DFT results

compound  method  remark  result
cubic ZrRu(100)/pyrochlore Bi2Ru2O7(100) interface  r2SCAN+rVV10  -  work of separation 4.87 J/m²; shortest distance across 1.97 Å
tetragonal TiAlN2(001) [rock salt (100)]/body-centered cubic W(100) interface  r2SCAN+rVV10  -  work of separation 4.13 J/m²; shortest distance across 2.33 Å; contact potential -2.71 eV
orthorhombic Na2PtO2(001)/monoclinic MgWO4(010) interface  r2SCAN+rVV10  -  work of separation 0.83 J/m²; shortest distance across 2.23 Å; interface dipole -1.74 eV
P63/mmc Mg(0001) on P63/mmc Zr3Al3C5(0001)  r2SCAN+rVV10  -  work of separation 1.73 J/m²; shortest distance across 2.79 Å; contact potential 1.08 eV
R-3m KErTe2(0001) on P42/mnm TiO2(100), fit 2  r2SCAN+rVV10  -  work of separation 0.468 J/m²; shortest distance across 2.61 Å; interface dipole -3.46 eV
orthorhombic Rb2P3(001)/tetragonal SnO2(110) interface  r2SCAN+rVV10  -  work of separation 0.749 J/m²; shortest distance across 2.73 Å; interface dipole -4.38 eV
hexagonal WN(10-10)/full-Heusler Co2FeSi(100) interface  r2SCAN+rVV10  -  work of separation 3.41 J/m²; shortest distance across 2.05 Å; contact potential 0.761 eV
hexagonal BeO(11-20)/orthorhombic Ba5Sb4(001) interface  r2SCAN+rVV10  -  work of separation 0.40 J/m²; shortest distance across 2.80 Å; interface dipole 0.38 eV
hexagonal TaB2(10-11)/tetragonal TbPO4(100) interface  r2SCAN+rVV10  this method failed a lab check: work of separation  work of separation 0.84 J/m²
Fm-3m Au(100) on I4/mcm Mo2B(001), fit 2  r2SCAN+rVV10  -  work of separation 4.03 J/m²; shortest distance across 2.80 Å; contact potential 0.373 eV
cubic AuZn(111)/tetragonal WSi2(110) interface  r2SCAN+rVV10  -  work of separation 2.76 J/m²; shortest distance across 2.45 Å; contact potential 0.318 eV
film of Cu3Au(111) on Nb2C(0001) (anti-CdI2 type)  r2SCAN+rVV10  -  work of separation 4.09 J/m²; work of adhesion (at most twice the metal's surface energy) 3.26 J/m²; contact angle 0 degrees; spacing 2.24 Å
P63/mmc Mg3BN3(10-10) on Fdd2 Ag2O3(110)  r2SCAN+rVV10  -  work of separation 2.74 J/m²; shortest distance across 1.26 Å; interface dipole -2.32 eV
hexagonal InGaO3(10-12)/cubic BaS(100) interface  r2SCAN+rVV10  -  work of separation 0.76 J/m²; shortest distance across 2.47 Å; interface dipole 1.27 eV
hexagonal InN(10-10)/trigonal La2O3(0001) interface  r2SCAN+rVV10  -  work of separation 1.44 J/m²; shortest distance across 2.14 Å; interface dipole 0.92 eV
hexagonal Zr5Al3C(10-10)/hexagonal La(0001) interface  r2SCAN+rVV10  -  work of separation 2.35 J/m²; shortest distance across 3.02 Å; contact potential 1.19 eV
Pnma Sb2Se3(100) on P21/m Bi2In4S9(001)  r2SCAN+rVV10  -  work of separation 0.476 J/m²; shortest distance across 2.84 Å; interface dipole -0.0490 eV
B1 MgO(100)/cubic SrTe(100) interface  r2SCAN+rVV10  -  work of separation 0.413 J/m²; shortest distance across 2.71 Å; interface dipole -0.636 eV
antifluorite Na2O(110)/Nowotny–Juza LiZnP(110) interface  r2SCAN+rVV10  -  work of separation 1.38 J/m²; shortest distance across 1.85 Å; interface dipole -1.44 eV
BL V2Te2O7F2  r2SCAN+rVV10  -  work of separation 0.789 J/m²; shear stiffness 78.8 GPa/nm; gap between the layers' outermost nuclei 0.312 Å
cubic LaRu2(110)/orthorhombic BaNb2O6(010) interface  r2SCAN+rVV10  this method failed a lab check: work of separation  work of separation 1.58 J/m²
trigonal SrMg2Bi2(0001)/hexagonal WS2(0001) interface  r2SCAN+rVV10  -  work of separation 0.38 J/m²; shortest distance across 2.79 Å
rhombohedral NiBr2(0001)/cubic Cs2TeBr6(111) interface  r2SCAN+rVV10  -  work of separation 0.19 J/m²; shortest distance across 3.64 Å; interface dipole -0.02 eV
cubic Ir(110)/hexagonal YSi2(10-11) interface, lattice match 3  r2SCAN+rVV10  -  work of separation 4.99 J/m²; shortest distance across 2.31 Å; contact potential 0.775 eV